crystal	method	minimum distance across the interface d_min [Å]	interfacial dipole [eV]
PrH2(111)/ScAlN2(010) [wurtzite (10-10)] interface	r2SCAN+rVV10	2.03	0.930